Computed values

At the r²SCAN level, Pd8SbTe2 (C2/m, monoclinic) shows an E above hull of 29 meV per atom, an atomisation energy per atom of 3.95 eV per atom, a density of states at the Fermi level of 0.42 per eV per atom, a bare electronic specific heat coefficient γ of 10.9 mJ/(mol K²), a ρ of 10.7 g/cm³ and an E_form (SOC) of -0.312 eV per atom. At the r²SCAN level, Cu4ZrY5 (P4/mmm, tetragonal) shows an E above hull of 51 meV per atom, an atomisation energy per atom of 4.33 eV per atom, a density of states at the Fermi level of 0.64 per eV per atom, a bare electronic specific heat coefficient γ of 15.0 mJ/(mol K²) and a ρ of 5.93 g/cm³. According to r²SCAN, Zn16Ta (Cmcm, orthorhombic) has an E above hull of 0.0 meV per atom, an atomisation energy per atom of 1.88 eV per atom, a density of states at the Fermi level of 0.20 per eV per atom, a bare electronic specific heat coefficient γ of 8.2 mJ/(mol K²), a ρ of 8.30 g/cm³ and an E_form (SOC) of -0.028 eV per atom. According to r²SCAN, Y5Si2B8 (P4/mbm, tetragonal) has an E above hull of 0.0 meV per atom, an atomisation energy per atom of 6.04 eV per atom, a density of states at the Fermi level of 0.29 per eV per atom, a bare electronic specific heat coefficient γ of 10.2 mJ/(mol K²) and a ρ of 4.59 g/cm³. At the r2SCAN+rVV10 level, Bi2Y2Ba2S (I4/mmm, tetragonal) shows an E above hull of 57 meV per atom, an atomisation energy per atom of 4.44 eV per atom, a density of states at the Fermi level of 0.82 per eV per atom, a bare electronic specific heat coefficient γ of 13.51 mJ/(mol K²), a ρ of 6.22 g/cm³ and an E_form (SOC) of -1.378 eV per atom. At the r²SCAN level, GaRh3Pu2 (R-3m, rhombohedral) shows an E above hull of 0.0 meV per atom, an atomisation energy per atom of 5.07 eV per atom, a density of states at the Fermi level of 0.75 per eV per atom, a bare electronic specific heat coefficient γ of 10.56 mJ/(mol K²), a ρ of 13.45 g/cm³ and an E_form (SOC) of -0.812 eV per atom. At the r2SCAN+U level, RhNi2Mg2O6 (C2/m, monoclinic) shows an E above hull of 88 meV per atom, a density of states at the Fermi level of 0.42 per eV per atom, a bare electronic specific heat coefficient γ of 10.9 mJ/(mol K²) and a ρ of 5.51 g/cm³. According to r²SCAN, RhLa2Ge6 (P-3m1, trigonal) has an E above hull of 103 meV per atom, an atomisation energy per atom of 4.66 eV per atom, a density of states at the Fermi level of 0.30 per eV per atom, a bare electronic specific heat coefficient γ of 6.30 mJ/(mol K²) and a ρ of 7.49 g/cm³. At the r²SCAN level, In4AuRhSr2 (Amm2, orthorhombic) shows an E above hull of 17 meV per atom, an atomisation energy per atom of 3.38 eV per atom, a density of states at the Fermi level of 0.43 per eV per atom, a bare electronic specific heat coefficient γ of 8.00 mJ/(mol K²), a ρ of 7.76 g/cm³ and an E_form (SOC) of -0.633 eV per atom. At the r²SCAN level, Mo5Sc (Cmmm, orthorhombic) shows an E above hull of 22 meV per atom, an atomisation energy per atom of 5.34 eV per atom, a density of states at the Fermi level of 0.52 per eV per atom, a bare electronic specific heat coefficient γ of 7.38 mJ/(mol K²) and a ρ of 8.96 g/cm³. At the r²SCAN level, AgMgSc (Pnma, orthorhombic) shows an E above hull of 24 meV per atom, an atomisation energy per atom of 3.04 eV per atom, a density of states at the Fermi level of 0.79 per eV per atom, a bare electronic specific heat coefficient γ of 5.55 mJ/(mol K²) and a ρ of 4.73 g/cm³. At the r²SCAN level, CrMo3Hf2 (R-3m, rhombohedral) shows an E above hull of 31 meV per atom, an atomisation energy per atom of 5.61 eV per atom, a density of states at the Fermi level of 0.58 per eV per atom, a bare electronic specific heat coefficient γ of 8.16 mJ/(mol K²), a ρ of 11.16 g/cm³ and an E_form (SOC) of -0.096 eV per atom. At the r²SCAN level, GaZn (Cmcm, orthorhombic) shows an E above hull of 50 meV per atom, an atomisation energy per atom of 2.11 eV per atom, a density of states at the Fermi level of 0.27 per eV per atom, a bare electronic specific heat coefficient γ of 1.26 mJ/(mol K²) and a ρ of 7.01 g/cm³. According to r²SCAN, ZnY4N3 (P63/mmc, hexagonal) has an E above hull of 97 meV per atom, an atomisation energy per atom of 5.51 eV per atom, a density of states at the Fermi level of 0.28 per eV per atom, a bare electronic specific heat coefficient γ of 5.28 mJ/(mol K²) and a ρ of 5.60 g/cm³. At the r²SCAN level, NiAcSbH (P3m1, trigonal) shows an E above hull of 0.0 meV per atom, an atomisation energy per atom of 4.11 eV per atom, a density of states at the Fermi level of 0.45 per eV per atom, a bare electronic specific heat coefficient γ of 4.20 mJ/(mol K²), a ρ of 8.55 g/cm³ and an E_form (SOC) of -0.841 eV per atom. According to r²SCAN, GaAu4La2Si3 (P-4m2, tetragonal) has an E above hull of 0.0 meV per atom, an atomisation energy per atom of 4.55 eV per atom, a density of states at the Fermi level of 0.36 per eV per atom, a bare electronic specific heat coefficient γ of 8.5 mJ/(mol K²), a ρ of 10.17 g/cm³ and an E_form (SOC) of -0.743 eV per atom. At the r²SCAN level, PtHg2K3O6 (C2/m, monoclinic) shows an E above hull of 45 meV per atom, an atomisation energy per atom of 3.13 eV per atom, a density of states at the Fermi level of 0.38 per eV per atom, a bare electronic specific heat coefficient γ of 10.7 mJ/(mol K²), a ρ of 7.47 g/cm³ and an E_form (SOC) of -0.951 eV per atom. At the r²SCAN level, Ga3Ni2Y (Cmcm, orthorhombic) shows an E above hull of 25 meV per atom, an atomisation energy per atom of 4.24 eV per atom, a density of states at the Fermi level of 0.45 per eV per atom, a bare electronic specific heat coefficient γ of 6.42 mJ/(mol K²) and a ρ of 7.31 g/cm³. According to r²SCAN, Ho3Cu4Sn4 (C2/m) (remark: 4f levels left out) has an E above hull of 9 meV per atom, a density of states at the Fermi level of 0.20 per eV per atom, a bare electronic specific heat coefficient γ of 5.3 mJ/(mol K²), a ρ of 9.13 g/cm³ and an E_form (SOC) of -0.555 eV per atom. At the r²SCAN level, GaHf4Si3 (Pmm2, orthorhombic) shows an E above hull of 2 meV per atom, an atomisation energy per atom of 6.09 eV per atom, a density of states at the Fermi level of 0.36 per eV per atom, a bare electronic specific heat coefficient γ of 6.72 mJ/(mol K²), a ρ of 10.45 g/cm³ and an E_form (SOC) of -0.807 eV per atom. At the r²SCAN level, AlPdIrSc (F-43m, cubic) shows an E above hull of 27 meV per atom, an atomisation energy per atom of 5.71 eV per atom, a density of states at the Fermi level of 0.46 per eV per atom, a bare electronic specific heat coefficient γ of 4.36 mJ/(mol K²), a ρ of 9.97 g/cm³ and an E_form (SOC) of -0.988 eV per atom. At the r²SCAN level, Zn2Pt3Ti2 (R-3m, rhombohedral) shows an E above hull of 88 meV per atom, an atomisation energy per atom of 4.96 eV per atom, a density of states at the Fermi level of 0.49 per eV per atom, a bare electronic specific heat coefficient γ of 8.12 mJ/(mol K²), a ρ of 11.96 g/cm³ and an E_form (SOC) of -0.755 eV per atom. At the r²SCAN level, Zn3Pt2IrLa3 (P-62m, hexagonal) shows an E above hull of 10 meV per atom, an atomisation energy per atom of 4.72 eV per atom, a density of states at the Fermi level of 0.60 per eV per atom, a bare electronic specific heat coefficient γ of 12.87 mJ/(mol K²), a ρ of 10.22 g/cm³ and an E_form (SOC) of -0.843 eV per atom. According to r²SCAN, Sc2Fe2Si2C (C2/m) has an E above hull of 0.0 meV per atom, an atomisation energy per atom of 5.49 eV per atom, a density of states at the Fermi level of 0.36 per eV per atom, a bare electronic specific heat coefficient γ of 5.88 mJ/(mol K²) and a ρ of 4.71 g/cm³.